r²SCAN run on orthorhombic DyRhGe (Pnma, no. 62) finished: energy of formation = -1.07 eV/atom